First-principles data

Within PBEsol, harmonic, V3N2 (space group Pmn21) is found to have a PBEsol first phonon gap edge ratio (upper/lower, 1 if gapless) of 1.1, a PBEsol zero-point energy of 74.4 meV atom⁻¹, a S_vib (298 K, PBEsol) of 76.5 J/(mol K) and a PBEsol harmonic phonon heat capacity per unit volume at 298 K of 3.178 MJ/(m³·K). Within PBEsol, harmonic, SrGdBi (space group I4/mmm, No. 139) is found to have a PBEsol first phonon gap edge ratio (upper/lower, 1 if gapless) of 1, a PBEsol zero-point energy of 15.1 meV atom⁻¹ and a S_vib (298 K, PBEsol) of 149.7 J/(mol K). Within PBEsol, harmonic, WIr (space group P2/m, No. 10) is found to have a PBEsol first phonon gap edge ratio (upper/lower, 1 if gapless) of 1, a PBEsol zero-point energy of 27.9 meV atom⁻¹ and a S_vib (298 K, PBEsol) of 69.2 J/(mol K). Within PBEsol, harmonic, HfZr5N4 (space group C2/m, No. 12) is found to have a PBEsol first phonon gap edge ratio (upper/lower, 1 if gapless) of 1.72, a PBEsol zero-point energy of 56.5 meV atom⁻¹ and a S_vib (298 K, PBEsol) of 221 J/(mol K). Ni5Ge3 (space group C2/c, No. 15) (element: Ge) was studied in PBEsol, harmonic, where its PBEsol first phonon gap edge ratio (upper/lower, 1 if gapless) equals 1, its PBEsol zero-point energy equals 33.8 meV atom⁻¹, its S_vib (298 K, PBEsol) equals 252.8 J/(mol K), its mean vibration frequency ⟨ω⟩ of germanium atoms with the PBEsol functional equals 175 cm-1, its average force constant of the Ge atoms from DFT-PBEsol equals 154 N/m and its single-axis r.m.s. vibration amplitude of germanium at 0 K calculated with the PBEsol functional equals 0.0407 Å. NaPd3H2 (space group Cmmm) was studied in PBEsol, harmonic, where its PBEsol first phonon gap edge ratio (upper/lower, 1 if gapless) equals 1.23, its PBEsol zero-point energy equals 55.7 meV atom⁻¹ and its S_vib (298 K, PBEsol) equals 160.2 J/(mol K). In the lab, HfC (Fm-3m) shows a standard entropy of 40.1 J/(mol K) (298 K). B1 HfC was studied in PBEsol, harmonic, where its PBEsol first phonon gap edge ratio (upper/lower, 1 if gapless) equals 1.86, its PBEsol zero-point energy equals 68.0 meV atom⁻¹ and its S_vib (298 K, PBEsol) equals 39.2 J/(mol K). MgSnO2F2 (space group Pmma, No. 51) (element: Sn) was studied in PBEsol, harmonic, where its PBEsol first phonon gap edge ratio (upper/lower, 1 if gapless) equals 1, its PBEsol zero-point energy equals 62.4 meV atom⁻¹, its S_vib (298 K, PBEsol) equals 117.6 J/(mol K), its mean vibration frequency ⟨ω⟩ of tin atoms with the PBEsol functional equals 209 cm-1, its average force constant of the Sn atoms from DFT-PBEsol equals 420 N/m and its single-axis r.m.s. vibration amplitude of tin at 0 K calculated with the PBEsol functional equals 0.0303 Å. Within PBEsol, harmonic, L12 FePd3 (space group Pm-3m) is found to have a PBEsol first phonon gap edge ratio (upper/lower, 1 if gapless) of 1, a PBEsol zero-point energy of 28.9 meV atom⁻¹ and a S_vib (298 K, PBEsol) of 136.8 J/(mol K). SbPO4 (space group P2_1/m, No. 11) was studied in PBEsol, harmonic, where its PBEsol first phonon gap edge ratio (upper/lower, 1 if gapless) equals 1.03, its PBEsol zero-point energy equals 81.6 meV atom⁻¹ and its S_vib (298 K, PBEsol) equals 121.2 J/(mol K). As measured, CaTiO3 (Pnma) has a standard entropy of 93.72 J/(mol K) (298 K). Within PBEsol, harmonic, orthorhombic CaTiO3 (space group Pnma) is found to have a PBEsol first phonon gap edge ratio (upper/lower, 1 if gapless) of 1.32, a PBEsol zero-point energy of 62.9 meV atom⁻¹ and a S_vib (298 K, PBEsol) of 96.5 J/(mol K). SrIr4Ge2 (space group P4_2/mnm, No. 136) (element: Ge) was studied in PBEsol, harmonic, where its PBEsol first phonon gap edge ratio (upper/lower, 1 if gapless) equals 1.04, its PBEsol zero-point energy equals 28.7 meV atom⁻¹, its S_vib (298 K, PBEsol) equals 243.6 J/(mol K), its mean vibration frequency ⟨ω⟩ of germanium atoms with the PBEsol functional equals 199 cm-1, its average force constant of the Ge atoms from DFT-PBEsol equals 182 N/m and its single-axis r.m.s. vibration amplitude of germanium at 0 K calculated with the PBEsol functional equals 0.0364 Å. BaLaPd4Ge2Si2 (space group P4/mmm, No. 123) was studied in PBEsol, harmonic, where its PBEsol first phonon gap edge ratio (upper/lower, 1 if gapless) equals 1.18, its PBEsol zero-point energy equals 27.2 meV atom⁻¹ and its S_vib (298 K, PBEsol) equals 384 J/(mol K). TmScRh2Te2 (space group P-4m2, No. 115) (element: Te) was studied in PBEsol, harmonic, where its PBEsol first phonon gap edge ratio (upper/lower, 1 if gapless) equals 1.09, its PBEsol zero-point energy equals 27.6 meV atom⁻¹, its S_vib (298 K, PBEsol) equals 213.0 J/(mol K), its mean vibration frequency ⟨ω⟩ of tellurium atoms with the PBEsol functional equals 138 cm-1, its average force constant of the Te atoms from DFT-PBEsol equals 155 N/m and its single-axis r.m.s. vibration amplitude of tellurium at 0 K calculated with the PBEsol functional equals 0.0328 Å. Within PBEsol, harmonic, ZnMn4N5 (space group I4/m, No. 87) is found to have a PBEsol first phonon gap edge ratio (upper/lower, 1 if gapless) of 1.08, a PBEsol zero-point energy of 56.5 meV atom⁻¹, a S_vib (298 K, PBEsol) of 211 J/(mol K) and a PBEsol harmonic phonon heat capacity per unit volume at 298 K of 3.88 MJ/(m³·K). V4GaSnC2 (space group P-6m2, No. 187) was studied in PBEsol, harmonic, where its PBEsol first phonon gap edge ratio (upper/lower, 1 if gapless) equals 1.73, its PBEsol zero-point energy equals 61.3 meV atom⁻¹ and its S_vib (298 K, PBEsol) equals 169.6 J/(mol K).